First-principles data

When Y3AsS6 (space group Cmc2_1, No. 36) is calculated with r2SCAN, the strongest infrared line is 202 cm-1, the strongest infrared line's intensity is 638 km/mol, the total infrared intensity is 4974 km/mol and the highest polar longitudinal frequency is 375 cm-1. When Mg4Nb2O9 (magnesium niobium oxide) (space group P-3c1, No. 165) is calculated with r2SCAN, the strongest infrared line is 612 cm-1, the strongest infrared line's intensity is 2975 km/mol, the total infrared intensity is 13654 km/mol and the highest polar longitudinal frequency is 809 cm-1. We ran r2SCAN on KScHBP2O9 (space group P-1, No. 2) and found that its strongest infrared line is 968 cm-1, its strongest infrared line's intensity is 1665 km/mol, its total infrared intensity is 12722 km/mol and its highest polar longitudinal frequency is 3697 cm-1. We ran r2SCAN+U and HSE06 on LaMoO4 (lanthanum molybdenum oxide) (space group P4/nbm, No. 125) and found that its strongest infrared line is 587 cm-1, its strongest infrared line's intensity is 2207 km/mol, its total infrared intensity is 6801 km/mol and its highest polar longitudinal frequency is 853 cm-1. We ran r2SCAN on Cu4P3Se4 (space group P-1, No. 2) and found that its strongest infrared line is 360 cm-1, its strongest infrared line's intensity is 192 km/mol, its total infrared intensity is 762 km/mol and its highest polar longitudinal frequency is 457 cm-1. When Tb3WO6(BO3) (space group P6_3, No. 173) is calculated with r2SCAN, the strongest infrared line is 1341 cm-1, the strongest infrared line's intensity is 2370 km/mol, the total infrared intensity is 12812 km/mol and the highest polar longitudinal frequency is 1379 cm-1. When Yb(OH)2Cl (space group P2_1/m, No. 11) is calculated with r2SCAN+rVV10 and HSE06, the strongest infrared line is 3681 cm-1, the strongest infrared line's intensity is 998 km/mol, the total infrared intensity is 3191 km/mol and the highest polar longitudinal frequency is 3712 cm-1. When La3Sc5O12 (lanthanum scandium oxide) (space group Ia-3d, No. 230) is calculated with r2SCAN, the strongest infrared line is 312 cm-1, the strongest infrared line's intensity is 7002 km/mol, the total infrared intensity is 19352 km/mol and the highest polar longitudinal frequency is 701 cm-1. When Mg3VO4 (magnesium vanadium oxide) (space group Cmmm, No. 65) is calculated with PBEsol+U, the strongest infrared line is 405 cm-1, the strongest infrared line's intensity is 1145 km/mol, the total infrared intensity is 4640 km/mol and the highest polar longitudinal frequency is 679 cm-1. We ran r2SCAN on rock-salt AgCl (space group Fm-3m) and found that its strongest infrared line is 115 cm-1, its strongest infrared line's intensity is 217 km/mol, its total infrared intensity is 217 km/mol and its highest polar longitudinal frequency is 179 cm-1. Experimentally, AgCl (Fm-3m) has a zone-centre LO phonon of 196 cm⁻¹ (NaCl type). We ran r2SCAN on CuInHfSe2S (space group Cmcm) and found that its strongest infrared line is 97 cm-1, its strongest infrared line's intensity is 679 km/mol, its total infrared intensity is 2549 km/mol and its highest polar longitudinal frequency is 288 cm-1. We ran r2SCAN+U and HSE06 on Sr2CoO2Cl2 (space group I4/mmm, No. 139) and found that its strongest infrared line is 291 cm-1, its strongest infrared line's intensity is 1314 km/mol, its total infrared intensity is 2950 km/mol and its highest polar longitudinal frequency is 567 cm-1. When LiLa2NbO6 (space group P21/c) is calculated with r2SCAN, the strongest infrared line is 262 cm-1, the strongest infrared line's intensity is 1108 km/mol, the total infrared intensity is 10955 km/mol and the highest polar longitudinal frequency is 671 cm-1. We ran r2SCAN on neodymium phosphate (space group P2_1/c, No. 14) and found that its strongest infrared line is 1027 cm-1, its strongest infrared line's intensity is 868 km/mol, its total infrared intensity is 4561 km/mol and its highest polar longitudinal frequency is 1176 cm-1. When Cu(BF4)F (space group C2/c) is calculated with r2SCAN and HSE06, the strongest infrared line is 1080 cm-1, the strongest infrared line's intensity is 786 km/mol, the total infrared intensity is 2769 km/mol and the highest polar longitudinal frequency is 1190 cm-1. When Mg2Cr2O7 (magnesium chromium oxide) (space group P-1, No. 2) is calculated with r2SCAN+U and HSE06, the strongest infrared line is 813 cm-1, the strongest infrared line's intensity is 1038 km/mol, the total infrared intensity is 7781 km/mol and the highest polar longitudinal frequency is 1065 cm-1. When VO(OH)2 (space group C2/c) is calculated with r2SCAN+U+rVV10 and HSE06, the strongest infrared line is 3092 cm-1, the strongest infrared line's intensity is 4204 km/mol, the total infrared intensity is 9883 km/mol and the highest polar longitudinal frequency is 3300 cm-1. When Ba3Sc2TeO9 (space group P6_3mc, No. 186) is calculated with r2SCAN, the strongest infrared line is 578 cm-1, the strongest infrared line's intensity is 2700 km/mol, the total infrared intensity is 13153 km/mol and the highest polar longitudinal frequency is 804 cm-1. We ran r2SCAN+U and HSE06 on Ca3Cr2Si3O12 (space group Ia-3d, No. 230) and found that its strongest infrared line is 820 cm-1, its strongest infrared line's intensity is 5303 km/mol, its total infrared intensity is 16385 km/mol and its highest polar longitudinal frequency is 991 cm-1. When Ba2(BO3)Br (space group P-3m1, No. 164) is calculated with r2SCAN, the strongest infrared line is 1208 cm-1, the strongest infrared line's intensity is 3067 km/mol, the total infrared intensity is 4561 km/mol and the highest polar longitudinal frequency is 1278 cm-1. We ran r2SCAN on SrAu2(SO4)4 (space group C2/c, No. 15) and found that its strongest infrared line is 865 cm-1, its strongest infrared line's intensity is 4222 km/mol, its total infrared intensity is 14714 km/mol and its highest polar longitudinal frequency is 1374 cm-1. We ran r2SCAN on silver metaborate (space group Cc, No. 9) and found that its strongest infrared line is 1326 cm-1, its strongest infrared line's intensity is 1623 km/mol, its total infrared intensity is 3260 km/mol and its highest polar longitudinal frequency is 1489 cm-1. We ran r2SCAN+rVV10 and r2SCAN on RbErS2 (rubidium erbium sulfide) (space group R-3m, No. 166) and found that its strongest infrared line is 181 cm-1, its strongest infrared line's intensity is 1062 km/mol, its total infrared intensity is 1335 km/mol and its highest polar longitudinal frequency is 300 cm-1. When MgPd3O6 (magnesium palladium oxide) (space group Cmmm, No. 65) is calculated with r2SCAN, the strongest infrared line is 601 cm-1, the strongest infrared line's intensity is 2105 km/mol, the total infrared intensity is 4760 km/mol and the highest polar longitudinal frequency is 731 cm-1.